Computed values

G0W0@r2SCAN (with r2SCAN's spin-orbit coupling added) gives ilmenite-type O3TiZn (R-3) a calculated Eg,dir − Eg (G0W0+SOC) of 0.02 eV.